DFT results

Ti₂PtSi₂ (P4/mbm, no. 127); DFT-PBEsol; lowest optical phonon frequency at Γ (imaginary shown as negative): 83.45 cm⁻¹
MgZnAl3 (P21/m); DFT-r2SCAN; ρλ figure of merit along the worst transport axis: 11.7 ×10⁻¹⁶ Ω m²
corundum (aluminum oxide), Ge at the Al position next to Zr at the Al position (Ge_{Al}–Zr_{Al}); PBE0 (remark: some electrons of Ge_Al–Zr_Al(-3) may be the host's own); (2-/3-) thermodynamic transition level above the valence band edge: 8.32 eV
La4Zn3Bi8 (I-42m); r2SCAN+rVV10; ħω_p (intraband, unscreened): 4.42 eV; smallest principal Drude plasma energy ħω_p: 1.18 eV; lowest plasmon energy: 12.36 eV; solar energy absorption of an opaque layer: 46 %; visible light transmission (VLT) through a 10 nm film: 21 %; width of the photon-energy range with hyperbolic dispersion: 0.51 eV
CaYSb (P4/nmm, no. 129), on the lattice of CaScSb; rMS-RPBEl; average DOS within approximately ±0.2 eV of the Fermi level: 0.749 states/eV per atom
copper niobate (CuNb₂O₆) (C2, no. 5); DFT-r2SCAN; average phonon frequency of the Cu atoms: 198 cm⁻¹; average phonon frequency of the Nb atoms: 237 cm⁻¹; average phonon frequency of the O atoms: 428 cm⁻¹
La₆SnSb₅ (C2/m, no. 12); r2SCAN+rVV10; average volume of lanthanum atoms by Bader partitioning: 24.8 Å3; average volume of tin atoms by Bader partitioning: 45.1 Å3; average volume of antimony atoms by Bader partitioning: 44.9 Å3
Ba₈CoNb₆O₂₄ (P3̄m1, no. 164); r2SCAN+U shifted to the HSE06 gap; threshold energy for direct absorption of 1 per micrometer: 3.95 eV; calculated excess of the optical onset over the energy gap: 0.67 eV; threshold energy for direct absorption of 10 per micrometer: 4.64 eV; absorption coefficient at 589 nm from direct transitions: 0.00 per μm; limiting efficiency of a 0.5-micrometre-thick solar cell based on the direct absorption spectrum: 0.2 %